- TiNi5Cu2 (I4/mmm), under biaxial strain of -0.8% in the (001) plane: r²SCAN (remark: doubtful: the average over energy may be far from the value at the Fermi level itself, and can even change the other way) D(E) averaged from about 0.2 eV below to about 0.2 eV above EF 0.702 states/eV per atom
- SrPd2Al5 (Immm): r²SCAN absolute value of eQV_zz/h at the palladium nucleus 12.6 MHz, frequency of the uppermost Pd NQR line 3.61 MHz
- cubic BaZrO3 (Pm-3m): PBEsol single-crystal elastic constant C33 324 GPa, single-crystal elastic constant C44 85.5 GPa, single-crystal elastic constant C66 85.5 GPa
- TaMn (Pm-3m): PBEsol mean formation energy of a set of vacancies 2.43 eV
- SrCu2Ge2 (I4/mmm): r²SCAN real part of the dielectric function at 633 nm 3.2, imaginary permittivity ε″ at 633 nm 8.5
- RaNb5O8 (P4/m): r²SCAN number of electrons in occupied 4d states per Nb atom 3.3, occupied Nb 4d band center relative to the Fermi level -3.81 eV, number of electrons in occupied 2p states per O atom 4.9, occupied O 2p band center relative to the Fermi level -5.50 eV
- RbCoNp2S4 (Cmcm): r²SCAN m(Co) -1.83 μB, m(Np) 3.61 μB
- La3Mn2Ga9 (Immm): r²SCAN DOS at EF 0.28 per eV per atom